{"compound": "TaMn₂Pt", "space_group": "P4/mmm", "method": "r2SCAN meta-GGA", "interband ε2 at 3 eV": 20, "interband ε2 at 5 eV": 9.5}
{"compound": "InPS4", "space_group": "I-4", "method": "vdW-DF3-opt2", "formation energy from the elements [eV atom⁻¹]": -0.39}
{"compound": "Mg₃HgSe₄", "space_group": "P4̄3m", "method": "r2SCAN meta-GGA", "magnetic moment [μB per atom]": 0.00}
{"compound": "LaIrIn₂Bi", "space_group": "P4/mmm", "method": "r²SCAN+rVV10", "real permittivity ε′ at 633 nm": 14, "dielectric loss factor ε″ at 633 nm wavelength": 22}
{"compound": "CeCr₂Si₂C", "space_group": "P4/mmm", "system": "(101) slab, terminated by half a layer of CrC over Si", "method": "r2SCAN meta-GGA", "local magnetic moment of the topmost Cr atoms [μ_B]": 2.31, "local magnetic moment of the topmost Ce atoms [μ_B]": 0.75}
{"compound": "FeNi₃", "space_group": "I4/mmm", "method": "r²SCAN with spin-orbit coupling, self-consistent", "magnetic anisotropy energy density K calculated self-consistently with r²SCAN [MJ/m³]": -0.47, "self-consistent r2SCAN magnetic anisotropy energy per magnetic atom [meV]": -0.032}
{"compound": "Mo2CS2", "space_group": "Cmcm", "system": "(010) surface", "method": "r2SCAN meta-GGA", "work function [eV]": 5.10}
{"compound": "C2H6Cl3O2Ta", "space_group": "P-1", "method": "r²SCAN+rVV10 shifted to the HSE06 gap", "long-wavelength index of refraction": 1.82, "high-frequency dielectric constant": 3.30, "optical constant n at 589 nm": 1.86, "long-wavelength birefringence": 0.115, "birefringence value (Δn) at λ = 589 nm": 0.135, "V-number": 24}
{"compound": "K₂HfF₆", "space_group": "P3̄m1", "method": "r²SCAN0", "remark": "without LO-TO splitting", "highest phonon wavenumber at q = 0 (without LO–TO splitting) [cm⁻¹]": 612}
{"compound": "KZn₂(BO₃)Cl₂", "space_group": "R32", "method": "r²SCAN shifted to the HSE06 gap", "n(E ⊥ c) at 589 nm": 1.56, "refractive index n in the crystallographic c direction at λ = 589 nm": 1.58}
{"compound": "Cs₆AuH₃F₂", "space_group": "C2/m", "method": "r²SCAN+rVV10", "electron effective mass m* [m_e]": 0.53}
{"compound": "Ti6Bi2As", "space_group": "P-62m", "method": "r2SCAN meta-GGA", "remark": "metallic, and in good metals electrons carry most of the heat", "Pugh's ratio B/G": 2.51, "longitudinal sound velocity vL [km s⁻¹]": 4.77, "transverse acoustic velocity [km s⁻¹]": 2.43, "mean sound velocity vm [km s⁻¹]": 2.72, "Debye temperature θD [K]": 306, "minimum lattice contribution to the thermal conductivity [W/m-K]": 0.76}
{"compound": "AuCrTe4", "space_group": "P2/m", "system": "(100) surface, ending in Te over Te and AuCr", "method": "r²SCAN+rVV10", "surface formation energy [J/m²]": 0.43}
{"compound": "2H-MoSeS", "system": "mobile electrons", "method": "HSE06+SOC", "thermoelectric power (TEP) at 300 K with doping of 1e+18 per cubic centimetre [μV K⁻¹]": -594, "thermoelectric power (TEP) at 300 K with doping of 1e+19 per cubic centimetre [μV K⁻¹]": -398, "thermoelectric power (TEP) at 300 K with doping of 1e+20 per cubic centimetre [μV K⁻¹]": -215, "thermoelectric power (TEP) at 300 K with doping of 1e+21 per cubic centimetre [μV K⁻¹]": -86}
{"compound": "LiLuS2", "space_group": "P-3m1", "method": "r2SCAN meta-GGA", "cell volume per atom [A^3/atom]": 19.6}
{"compound": "Cu₂Mn₃Te₄", "space_group": "Pna2₁", "method": "r2SCAN meta-GGA", "ρ_calc [g/cm^3]": 5.99, "crystal binding energy relative to isolated atoms [eV atom⁻¹]": 3.31}
{"compound": "Na2Mg2US6", "space_group": "C2/m", "method": "HSE06 hybrid DFT", "theoretical Eg^dir [eV]": 2.30, "theoretical Eg^SOC [eV]": 2.09, "theoretical direct gap Eg,dir with spin-orbit coupling included [eV]": 2.12}
{"compound": "C-type Y₂O₃", "system": "hafnium substitutional on yttrium complexed with a vacancy on the oxygen sublattice (Hf_Y–V_O)", "method": "HSE06 hybrid DFT", "charge-state transition level (0/-) referenced to the VBM [eV]": 5.34, "charge-state transition level (0/-) under the CBM [eV]": 0.32, "charge-state transition level (-/2-) referenced to the VBM [eV]": 5.55, "charge-state transition level (-/2-) under the CBM [eV]": 0.11}
{"compound": "Y₂CoP", "space_group": "Amm2", "method": "r2SCAN meta-GGA", "4d-projected electron count per Y site in the occupied bands": 2.1, "Y 4d-band center vs. EF (occupied states) [eV]": -2.30, "3d-projected electron count per Co site in the occupied bands": 7.8, "Co 3d-band center vs. EF (occupied states) [eV]": -2.08, "3p-projected electron count per P site in the occupied bands": 4.0, "P 3p-band center vs. EF (occupied states) [eV]": -3.71}
{"compound": "Ba₂As₆O₁₁", "space_group": "P1", "method": "r2SCAN meta-GGA", "powder SHG coefficient [pm/V]": 1.43, "largest nonlinear optical coefficient d with fundamental and second harmonic polarised in the same direction [pm/V]": 3.22, "Miller coefficient [pm/V]": 0.077}
{"compound": "TiSnAs", "space_group": "P4/nmm", "method": "r2SCAN meta-GGA", "incompressibility [GPa]": 63}
{"compound": "ZrTi₄Rh", "space_group": "C2/m", "method": "r2SCAN meta-GGA", "shear modulus [GPa]": 57.7, "Young's modulus (Y) [GPa]": 150, "Poisson's ratio σ": 0.30, "ρ_calc [g/cm^3]": 6.17, "bulk modulus (K) [GPa]": 127, "AU": 0.15}
{"compound": "Ag3CuF8", "space_group": "C222", "method": "r2SCAN meta-GGA", "formation energy from the elements [eV atom⁻¹]": -1.38}
{"compound": "SrCl₂·6H₂O", "space_group": "P321", "method": "r²SCAN+rVV10", "shear modulus [GPa]": 10.7, "Young's modulus (Y) [GPa]": 28.2, "Poisson's ratio σ": 0.31, "ρ_calc [g/cm^3]": 2.05, "bulk modulus (K) [GPa]": 24.5, "AU": 0.33, "measured": "density = 1.933 g/cm³ (290 K)"}